Calculated properties

| Formula | Method | Schottky barrier Φn [eV] |
|---|---|---|
| wurtzite-type AlN(10−10)/Nb(110) interface | r2SCAN+rVV10 with HSE06 band edges | 2.72 |